According to r2SCAN, TmIr$_2$ [No. 227] has a mean Bader basin volume (Tm) of 14.0 Å³ and a mean Bader basin volume (Ir) of 19.1 Å³.

According to r2SCAN+U, La$_2$MgVO$_6$ [No. 148] has an electron effective mass of 6.20 electron masses.

At the MS1 level, InCuO [No. 11] (under 3 GPa pressure) shows a density of states within about 0.4 eV of the Fermi level of 0.161 states/eV per atom.

According to r2SCAN+rVV10, Rh$_2$SbTe$_6$ [No. 4] has a volume of 25.8 Å³ per atom.